Calculated properties

r2SCAN gives Ca5MgGa6 in Immm a bulk modulus of 44 GPa.